Calculated properties

Task: estimate the r²SCAN with HSE06 band edges result for a native Ca interstitial in aragonite CaCO3 (Pnma) (remark: further charges may be stable).
Answer: (2+/0) thermodynamic transition level above the valence band edge 3.83 eV and (2+/0) thermodynamic transition level below the conduction band edge 2.38 eV

Q: What does DFT-HSE06 give for a Nd-on-Na antisite in Sc2NdNa3Te6 (C2/m) (position 2a, x/a = 0, y/b = 0, z/c = 0) (remark: further charges may be stable; 4f levels left out)?
A: The (2+/+) thermodynamic transition level above the valence band edge is 1.40 eV, the (2+/+) thermodynamic transition level below the conduction band edge is 0.12 eV, the (+/0) thermodynamic transition level above the valence band edge is 1.49 eV and the (+/0) thermodynamic transition level below the conduction band edge is 0.03 eV.

Task: estimate the r²SCAN+rVV10 with HSE06 band edges result for Al on Mg's site in SrMg2Bi2 (P-3m1).
Answer: (+/0) thermodynamic transition level above the valence band edge 0.96 eV and (+/0) thermodynamic transition level below the conduction band edge 0.16 eV

Task: estimate the DFT-r2SCAN result for a vacant F site next to a vacant Ca site in fluorite CaF2.
Answer: (0/-) thermodynamic transition level above the valence band edge 0.53 eV and (-/2-) thermodynamic transition level above the valence band edge 7.75 eV